Computed values

Calculations on perovskite calcium titanate in #62 with hybrid DFT (HSE06) yield a cell volume of 221.5 Å³ and a number of formula units Z of 4.
Calculations on fcc platinum with SevenNet-0 (machine-learned potential) yield a cell volume of 63.00 Å³ and a number of atoms in the cell of 4.
With PET-OMAD-S (machine-learned potential), we obtain for β-zinc pyrovanadate in #12 a cell volume of 263.4 Å³ and a number of atoms in the cell of 22.
Calculations on tetragonal lanthanum manganese palladium phosphide La<sub>2</sub>MnPd<sub>3</sub>P<sub>4</sub> in #115 with DFT (r2SCAN) yield a cell volume of 181.5 Å³ and a number of atoms in the cell of 10.
With PET-MAD-S 1.6+D3(BJ) (machine-learned potential), we obtain for tetragonal Mg<sub>2</sub>PAt in #122 a cell volume (Z = 4) of 494.5 Å³.
With r²SCANh, we obtain for Ti16Sn7O46(CO2) in C2/m a cell volume (Z = 2) of 1560 Å³.
Calculations on tetragonal calcium copper oxide CaCu<sub>2</sub>O<sub>4</sub> in #88 with hybrid DFT (HSE06) yield a cell volume (28 atoms) of 306.6 Å³.
With DFT (PBE), we obtain for orthorhombic Zr<sub>2</sub>TiSiO<sub>8</sub> in #65 a cell volume (Z = 2) of 268.2 Å³.
With DFT (r2SCAN), we obtain for LiIr2Si in Fm-3m a cell volume of 192.0 Å³, a number of formula units Z of 4 and a volume per atom of 12.00 Å³.
With r²SCAN+U, we obtain for tetragonal calcium magnesium iron oxide Ca<sub>4</sub>MgFe<sub>3</sub>O<sub>8</sub> in #81 a cell volume of 205.4 Å³ and a number of formula units Z of 1.
With CHGNet 0.3.0 (machine-learned potential), we obtain for Ta4MoC5 in R-3m a cell volume (hexagonal axes) of 333.3 Å³ and a number of atoms in the cell of 30.
Calculations on TiO2(B) in C2/m with hybrid DFT (HSE06) yield a cell volume of 283.2 Å³ and a number of formula units Z of 8.
With DFT (r2SCAN), we obtain for triclinic Li<sub>2</sub>Pd(SO<sub>4</sub>)<sub>2</sub> in #2 a cell volume (Z = 1) of 147.5 Å³.
With DFT (r2SCAN), we obtain for tetragonal scandium zirconium titanium silicide ScZr<sub>4</sub>TiSi<sub>4</sub> in #83 a cell volume of 182.7 Å³ and a number of atoms in the cell of 10.
Calculations on Co2NiCu5 in R-3m with DFT (r2SCAN) yield a cell volume (hexagonal axes, Z = 3) of 267.8 Å³ and a volume per atom of 11.16 Å³.
Calculations on hexagonal Y-Re-Tc compound Y<sub>2</sub>ReTc<sub>3</sub> in #194 with DFT (r2SCAN) yield a cell volume of 220.6 Å³, a number of atoms in the cell of 12 and a volume per atom of 18.38 Å³.
Calculations on orthorhombic indium aluminum arsenide InAl<sub>3</sub>As<sub>4</sub> in #25 with DFT-LDA yield a cell volume of 188.0 Å³, a number of formula units Z of 1 and a volume per atom of 23.50 Å³.
With DFT (PBE), we obtain for tetragonal rubidium ruthenium phosphide RbRu<sub>2</sub>P<sub>2</sub> in #139 a cell volume (Z = 2) of 219.3 Å³.
Calculations on orthorhombic palladium monosilicide with hybrid DFT (HSE06) yield a cell volume (Z = 4) of 116.9 Å³.
With MACE-MPA-0+D3(BJ) (machine-learned potential), we obtain for monoclinic NbOBr<sub>2</sub> (niobium oxide dibromide) in #5 a cell volume (16 atoms) of 364.2 Å³.
With DFT (PBEsol), we obtain for triclinic LiC<sub>2</sub>HO<sub>2</sub> in #2 a cell volume (12 atoms) of 116.4 Å³ and a volume per atom of 9.697 Å³.
With DFT (r2SCAN), we obtain for tetragonal Li-Cu-Zn compound LiCu<sub>2</sub>Zn<sub>2</sub> in #139 a cell volume (10 atoms) of 128.2 Å³.
With DFT (r2SCAN), we obtain for rhombohedral Al<sub>2</sub>W<sub>3</sub>O<sub>12</sub> (aluminum tungstate) in #146 a cell volume (hexagonal axes) of 863.9 Å³, a number of formula units Z of 3 and a volume per atom of 16.94 Å³.
Calculations on Ca2Hf3ZrIr4 in C222 with DFT (r2SCAN) yield a cell volume (20 atoms) of 441.1 Å³.
With DFT (r2SCAN), we obtain for monoclinic La-Ag compound La<sub>5</sub>Ag in #8 a cell volume of 419.6 Å³, a number of formula units Z of 2 and a volume per atom of 34.97 Å³.
With hybrid DFT (HSE06), we obtain for tetragonal lanthanum ruthenium zinc boride LaRuZnB<sub>2</sub> in #119 a cell volume (10 atoms) of 149.1 Å³.
With DFT (r2SCAN), we obtain for cubic indium manganese magnesium fluoride In<sub>2</sub>MnMgF<sub>6</sub> in #225 a cell volume (40 atoms) of 571.4 Å³.
Calculations on tetragonal Li-Mg-In compound Li<sub>2</sub>Mg<sub>2</sub>In in #87 with DFT (r2SCAN) yield a cell volume of 787.2 Å³ and a number of formula units Z of 8.
Calculations on Hf2ZrPd3Zn6 in Imm2 with hybrid DFT (HSE06) yield a cell volume (24 atoms) of 387.4 Å³ and a volume per atom of 16.14 Å³.
Calculations on fcc ruthenium with DFT (PBEsol) yield a cell volume (4 atoms) of 53.61 Å³.
Calculations on trigonal YGe<sub>2</sub>GaSe<sub>5</sub> in #156 with rVV10 yield a cell volume of 223.5 Å³ and a number of atoms in the cell of 9.
Calculations on orthorhombic zirconium niobium silicide ZrNbSi<sub>2</sub> in #59 with DFT (r2SCAN) yield a cell volume of 131.5 Å³, a number of atoms in the cell of 8 and a volume per atom of 16.44 Å³.